| Compound | Space group | Theory | Result |
|---|---|---|---|
| Cs2CrIF6 | I4/mmm, tetragonal | r²SCAN+U | spontaneous magnetization 0.17 T |
| Na2TlPuBr6 | R3, rhombohedral | r²SCAN+rVV10 | formation energy relative to the convex hull 50 meV per atom; atomisation energy per atom 3.37 eV/atom; crystal density 4.90 g cm⁻³; formation energy with SOC -1.623 eV/atom |
| Ti2Ta4N3 | Cm, monoclinic | LAK | DOS within ~0.2 eV of EF 0.291 states/eV per atom |
| FeNi | P6_3/mmc, hexagonal | DFT (r2SCAN) | Vzz at the Fe nucleus 1.82 ×10²¹ V/m²; η of the EFG at Fe 0.00; Vzz at the Ni nucleus -1.80 ×10²¹ V/m²; η of the EFG at Ni 0.00; Ni quadrupolar coupling magnitude 7.04 MHz; position of the highest-frequency peak in the nickel NQR spectrum 3.52 MHz |
| MnRuRhGe | F-43m, cubic | DFT (r2SCAN) | bulk modulus B 220 GPa |
| Na3LiNiRuO6 | C2, monoclinic | r²SCAN+U | electron m* (∥ b) 11 m₀; electron effective mass at 9° from the normal to the ab plane 14 m₀ |
| GaOF | P4_12_12, tetragonal | DFT (r2SCAN) | electron effective mass mn* (density of states) 0.37 m₀; effective density of states in the conduction band at 300 K 5.7e+18 per cm³; ΔE to next CB 4.59 eV; effective mass of holes 3.5 m₀; DOS effective mass m*_DOS (holes) 3.8 m₀; Nv at 300 K 1.9e+20 per cm³ |
| C12H24Ca2N6NiO24 | P-1, triclinic | hybrid DFT (HSE06) | max abs(m) in Ni atomic spheres 1.71 μ_B |